| crystal | symmetry | case | method | remark | result | experiment |
|---|---|---|---|---|---|---|
| orthorhombic Ni4Nb2O9 | Pbcn | (101) slab, O (out of 5 O) termination above O, Ni, 4 O (out of 5 O), Nb, Ni, Ni2Nb, 6 O, Ni2Nb, Ni, Nb and 5 O, from the bulk band edges | r2SCAN+U | - | surface ionization potential (IP) 7.07 eV | - |
| monoclinic diiodine tetroxide | P2_1/c | - | r2SCAN+rVV10 | - | conduction-band effective mass at 8° from [10−1] 0.66 m0; b-axis electron effective mass 1.3 m0; conduction-band effective mass at 3° from [101] 1.7 m0 | - |
| F-43m ZnS(110)/I-4 ZnGa2Se4(100) | - | - | r2SCAN+rVV10 | - | work of interfacial separation 0.162 J/m^2; shortest interatomic distance across the interface 2.80 Å; interface dipole potential 0.459 eV | - |
| monoclinic Ag2CdSnSeS3 | Cm | holes | r2SCAN+SOC | The undoped crystal's own electrons and holes change the coefficient by 10 μV/K or more up to 10¹⁸ per cm³ at 600 K and up to 10¹⁹ at 900 K, and the second set's often at heavier doping and lower temperature too. Those values, of which some even have their sign reversed, hang on the gap, and on giving electrons and holes the same relaxation time. r2SCAN usually makes a gap too narrow. HSE06 gives these bands a gap of 1.14 eV | (PF/τ)_max (300 K, abs(S) ≥ 100 μV/K) 13 ×10¹⁰ W/(m K² s) | - |
| orthorhombic Ba2ZnMoN4 | Pmmn | - | r²SCAN | elastically unstable | 44 component of the elastic stiffness tensor in Voigt notation -29.8 GPa; 55 component of the elastic stiffness tensor in Voigt notation 47.5 GPa; 66 component of the elastic stiffness tensor in Voigt notation 47.5 GPa | - |
| ScHf2Pd3 | P4/mmm | - | r²SCAN | - | B0 123 GPa | - |
| Zr5Sb3P | P63/mcm | - | r²SCAN | - | 11 component of the elastic stiffness tensor in Voigt notation 228 GPa; 12 component of the elastic stiffness tensor in Voigt notation 87.0 GPa; 13 component of the elastic stiffness tensor in Voigt notation 77.6 GPa; 33 component of the elastic stiffness tensor in Voigt notation 150 GPa; 44 component of the elastic stiffness tensor in Voigt notation 56.4 GPa | - |
| orthorhombic La3FeC3 | Cmcm | - | r²SCAN | - | zz component of the Fe electric-field-gradient tensor in its principal axis system -5.88 ×10²¹ V/m²; (Vxx − Vyy)/Vzz at the Fe site 0.20 | - |
| orthorhombic La5In2Sn2 | Cmce | - | r²SCAN | - | zz component of the In electric-field-gradient tensor in its principal axis system 11.0 ×10²¹ V/m²; (Vxx − Vyy)/Vzz at the In site 0.20; absolute value of eQV_zz/h at the indium nucleus 204 MHz; highest zero-field quadrupole resonance frequency of the In nuclei 34.0 MHz; zz component of the Sn electric-field-gradient tensor in its principal axis system 15.3 ×10²¹ V/m²; (Vxx − Vyy)/Vzz at the Sn site 0.17 | - |
| RuAl(110) on top of Ta-terminated Ta2N(10−11) | - | - | r2SCAN+rVV10 | - | interfacial distance 1.75 Å | - |
| triclinic Al5Ga3O12 | P1 | - | HSE06 | doubtful: the cell isn't fully relaxed | calculated energy gap 5.92 eV | - |
| Sr2NpVO6 | P21/c | - | r²SCAN | - | formation energy -3.18 eV atom⁻¹ | - |
| WZ gallium monoarsenide | - | magnesium-for-gallium substitution | r2SCAN with HSE06 band edges | - | acceptor level (−1/0) above Ev 0.04 eV; acceptor level (−1/0) below Ec 1.31 eV | GaAs (F-43m): defect level above the valence band = 28.7 meV (for Mg, shallow acceptor ground state, low temperature, photoconductivity); GaAs (phase not stated): defect level above the valence band = 28.4 meV (for Mg, 5 K, acceptor, free-to-bound photoluminescence) |
| triclinic AgHg2GaSe2S2 | P1 | constrained to the AgHg2InSe2S2 lattice | r²SCAN | - | calculated smallest direct gap 0.158 eV | - |
| hexagonal LaNiSb | P6_3/mmc | - | r²SCAN | - | V/N 23.8 A^3/atom | - |
| 2H delafossite silver aluminium oxide | - | at a temperature of 300 K | r²SCAN | - | ω at 50% κph accumulation 124 1/cm; ω at 90% κph accumulation 389 1/cm | - |